Na4Be4AsP3 in Imm2 was studied in HSE06, where its theoretical smallest direct gap equals 1.970 eV.
Within HSE06, Cu3VSe3Te in R3m, #160 (using the Cu3VS3Te cell parameters) is found to have a theoretical smallest direct gap of 1.810 eV.
Within GW (G0W0 from PBE), half-Heusler TiPtGe in F-43m, #216 (-3% isotropic strain within the (110) plane) is found to have a theoretical smallest direct gap of 1.978 eV.
Within GAM, MgK2ZnF6 in Fm-3m is found to have a theoretical smallest direct gap of 6.001 eV.